Simulation summary

Crystal  Space group  Theory  Result
HoRe2  P6_3/mmc, no. 194  DFT (r2SCAN)  highest phonon frequency 222 cm-1; mean phonon frequency 127 cm-1; Debye temperature of the mean phonon frequency 244 K; widest phonon gap 0 cm-1; zero point energy 23.6 meV/atom; isochoric specific heat at 298 K 0.135 J/(g K)
β-cadmium monouranate  -  DFT (r2SCAN)  highest phonon frequency 795 cm-1; highest longitudinal phonon frequency at gamma 795 cm-1; mean phonon frequency 298 cm-1; Debye temperature of the mean phonon frequency 572 K; widest phonon gap 0 cm-1; zero point energy 55.5 meV/atom